{"formula": "MnCo", "sg": "No. 221", "xc": "MEAM (force field)", "unit cell volume [Å³]": 22.77, "number of atoms in the cell": 2}
{"formula": "GaCuC4P3N", "sg": "No. 160", "xc": "r²SCAN+D3(BJ)-ATM", "unit cell volume (hexagonal axes) [Å³]": 759.5, "number of formula units Z": 3, "volume per atom [Å³]": 25.32}